Within HSE06, cesium silver bismuth chloride double perovskite (Fm-3m) is found to have a unit cell volume of 1296 Å³, a number of atoms in the cell of 40 and a volume per atom of 32.41 Å³.